DFT results

When CrTaF8 (C2/c) is calculated with r²SCAN+U (remark: the magnetic order is undecided), the total magnetic moment per formula unit is 3.0 μB. When AlMgEuO$_{4}$ (R3m, no. 160) is calculated with r2SCAN (remark: the magnetic order is undecided), the total magnetic moment per formula unit is 6.00 μB. We ran r²SCAN+rVV10 on Zn$_{3}$HgS$_{4}$ (P-43m, no. 215) and found that its total magnetic moment per formula unit is 0.00 μB. When MnLa$_{2}$I (P-6m2, no. 187) is calculated with PBE, the total magnetic moment per formula unit is 3.47 μB. We ran HSE06 on In$_{2}$TeSe (R3m, no. 160) and found that its total magnetic moment per formula unit is 0.00 μB. We ran r2SCAN on Ga$_{2}$Ag$_{2}$Te$_{3}$S (C2, no. 5) and found that its total magnetic moment per formula unit is 0.00 μB. When Pt$_{4}$VMnHf$_{2}$ (Cmmm, no. 65) is calculated with r²SCAN+rVV10 (remark: another spin order may be lower), the total magnetic moment per formula unit is 6.63 μB. When AuO (P2$_{1}$/c, no. 14) is calculated with r2SCAN, the total magnetic moment per formula unit is 0.00 μB. We ran revPBE on Ca3Cr2Si3O12 (Ia-3d) (remark: in its own antiferromagnetic order) and found that its total magnetic moment per formula unit is 0.00 μB. When Ir$_{2}$In$_{2}$Sr$_{3}$Ba$_{3}$O$_{12}$ (R32, no. 155) is calculated with r2SCAN, the total magnetic moment per formula unit is 0.00 μB. We ran r2SCAN on In$_{3}$Mg$_{3}$N$_{2}$ (P-3m1, no. 164) and found that its total magnetic moment per formula unit is 0.00 μB. When Pu2SOF2 (P-4m2) is calculated with PBEsol+U+SOC (remark: another spin order may be lower), the total magnetic moment per formula unit is 9.30 μB. We ran PBEsol on BiGa$_{2}$Te (P4/mmm, no. 123) and found that its total magnetic moment per formula unit is 0.00 μB. When TlFeS2 (P42/mmc) is calculated with r²SCAN+rVV10, the total magnetic moment per formula unit is 0.00 μB. We ran r²SCAN+U on BaLa4Cr4TiO15 (C2/c) and found that its total magnetic moment per formula unit is 0.00 μB. We ran PBE+D3(BJ) on MnNbS4 (P-6m2) (remark: not the ground state) and found that its total magnetic moment per formula unit is 1.09 μB.